Crystal & Space group & System & Theory & Remark & Result \\
\hline
NdLi$_2$K$_5$F$_{10}$ & Pnma & - & DFT-r2SCAN & - & conduction-band effective mass along a 0.57 mₑ; electron mass parallel to the b-axis 0.61 mₑ; electron effective mass along c 0.61 mₑ \\
hexagonal La(0001) on top of BAs(110) & - & - & r²SCAN+rVV10 & this method failed a lab check: work of separation & work of separation 2.34 J/m^2 \\
Cu$_3$Ir & R$\bar{3}$m & (11$\bar{2}$0) surface plane, 5.2 Å film & DFT-r2SCAN & - & calculated energy gap 0.00 eV \\
AuBiTe$_2$ & R$\bar{3}$m & - & r²SCAN+rVV10 & - & calculated energy gap 0.00 eV \\
Ir$_2$BaB$_2$ & I4/mmm & - & PET-OMat-S (machine-learned potential) & - & atomic volume 18.3 A^3/atom \\
Al$_2$Au$_3$ & Pnma & - & DFT-r2SCAN & - & mean Bader atomic volume of gold 24.9 Å3; mean Bader atomic volume of aluminum 6.8 Å3 \\
In$_4$BaF$_{12}$ & Im$\bar{3}$m & - & DFT-r2SCAN & - & imaginary part of the dielectric constant due to interband transitions at 3 eV 0.01; imaginary part of the dielectric constant due to interband transitions at 5 eV 0.17 \\
InScSr$_2$Se$_5$ & Cmc2$_1$ & - & r²SCAN+rVV10 & - & occupation n_3d per Sc atom 1.6; occupation n_5s per In atom 1.0; VBM-referenced center of mass of the occupied In 5s partial DOS -6.22 eV; occupation n_5p per In atom 1.7; occupation n_4p per Se atom 5.0; VBM-referenced center of mass of the occupied Se 4p partial DOS -1.87 eV \\